Calculated properties

We ran PET-OMat-S (machine-learned potential) on NaCu4Se3S [P3m1] and found that its conventional cell volume is 171.7 Å³, its number of formula units Z is 1 and its volume per atom is 19.07 Å³.

When HfAgGa [P-6m2] is calculated with r²SCAN, the conventional cell volume is 106.9 Å³, the number of atoms in the cell is 6 and the volume per atom is 17.82 Å³.

We ran SevenNet-l3i5+D3(BJ) (machine-learned potential) on NaTaO3 [R3c, rhombohedral] (remark: doubtful) and found that its conventional cell volume (hexagonal axes) is 358.8 Å³, its number of formula units Z is 6 and its volume per atom is 11.96 Å³.

When Mg2ZrN2 [P-3m1] is calculated with optB86b-vdW, the conventional cell volume is 68.20 Å³, the number of formula units Z is 1 and the volume per atom is 13.64 Å³.

We ran HSE03 on WB2 [R-3m, rhombohedral] and found that its conventional cell volume (hexagonal axes) is 85.18 Å³ and its number of formula units Z is 3.

When rock-salt LaAs is calculated with r²SCAN, the conventional cell volume is 238.5 Å³ and the number of formula units Z is 4.

When LiYRhSb [F-43m, cubic] is calculated with r²SCAN, the conventional cell volume (16 atoms) is 290.2 Å³ and the volume per atom is 18.14 Å³.

When InGa15Mo8O48 [Fmm2, orthorhombic] is calculated with r2SCANh, the conventional cell volume is 2975 Å³, the number of atoms in the cell is 288 and the volume per atom is 10.33 Å³.

We ran r²SCAN on Ca2Au2O7 [Imma] and found that its conventional cell volume is 545.6 Å³ and its number of atoms in the cell is 44.

When Cs4Mg2Cd2SbAs3 [Fmm2, orthorhombic] is calculated with PBEsol, the conventional cell volume (48 atoms) is 1519 Å³.

We ran r²SCAN on LaPd2Au4 [I4/mmm, tetragonal] and found that its conventional cell volume (14 atoms) is 268.4 Å³ and its volume per atom is 19.17 Å³.

We ran PBEsol on Sn2NiF6 [P-3, trigonal] and found that its conventional cell volume (Z = 1) is 125.3 Å³.

We ran PBEsol on Al5N2PAs2 [R3m, rhombohedral] and found that its conventional cell volume (hexagonal axes) is 507.9 Å³ and its number of formula units Z is 3.

We ran r²SCAN on FeGaAl [P4/nmm] and found that its conventional cell volume is 78.18 Å³ and its number of formula units Z is 2.

We ran CHGNet 0.3.0 (machine-learned potential) on orthorhombic LiTiPO5 and found that its conventional cell volume is 353.3 Å³ and its number of atoms in the cell is 32.

When Rb3NbO4 [I-42m, tetragonal] is calculated with BEEF-vdW, the conventional cell volume is 409.3 Å³ and the number of formula units Z is 2.

We ran r²SCAN on LaPtSi [P63/mmc, hexagonal] and found that its conventional cell volume (6 atoms) is 134.5 Å³.

When Ta3NbN4O4 [P1, triclinic] is calculated with MACE-MPA-0 (machine-learned potential), the conventional cell volume (12 atoms) is 131.3 Å³.

We ran r2SCAN+rVV10 on Cs2NaAuF6 [I4/mmm, tetragonal] and found that its conventional cell volume (20 atoms) is 353.8 Å³.

We ran r²SCAN on Tl2Ir2O7 [P3121, trigonal] and found that its conventional cell volume is 805.2 Å³, its number of atoms in the cell is 66 and its volume per atom is 12.20 Å³.

When AgGaSeTe [I212121, orthorhombic] is calculated with PET-OMat-S (machine-learned potential), the conventional cell volume is 459.3 Å³ and the number of atoms in the cell is 16.

When CdZn2Te3 [P3m1, trigonal] is calculated with Stillinger-Weber (force field), the conventional cell volume (Z = 1) is 180.8 Å³ and the volume per atom is 30.13 Å³.

When OsZn [P-6m2, hexagonal] is calculated with r²SCAN, the conventional cell volume (2 atoms) is 27.68 Å³ and the volume per atom is 13.84 Å³.

We ran r²SCAN on Na4Ca2TiP4 [Cc, monoclinic] and found that its conventional cell volume (44 atoms) is 1042 Å³.

We ran r²SCAN on Bi3O [P63/mcm] and found that its conventional cell volume (8 atoms) is 190.0 Å³ and its volume per atom is 23.75 Å³.

When YIn4 [P21/m] is calculated with r²SCAN, the conventional cell volume (Z = 2) is 249.7 Å³ and the volume per atom is 24.97 Å³.

When HfZr3Pt2 [P4mm, tetragonal] is calculated with LDA, the conventional cell volume (6 atoms) is 113.0 Å³.

When CBrN [P4/nmm, tetragonal] is calculated with PET-MAD-S 1.6+D3(BJ) (machine-learned potential), the conventional cell volume is 137.7 Å³ and the number of atoms in the cell is 6.

We ran MACE-MPA-0 (machine-learned potential) on IrHf2TaO8 [Cmm2, orthorhombic] and found that its conventional cell volume (Z = 2) is 293.4 Å³.

When BaBrCl [P4/nmm, tetragonal] is calculated with r²SCAN, the conventional cell volume (6 atoms) is 213.9 Å³.

When La2MnVO6 [C2/m, monoclinic] is calculated with r2SCAN+U, the conventional cell volume is 249.2 Å³, the number of atoms in the cell is 20 and the volume per atom is 12.46 Å³.

When Zr2InBiTe2 [P-4m2, tetragonal] is calculated with PBEsol, the conventional cell volume (6 atoms) is 146.5 Å³.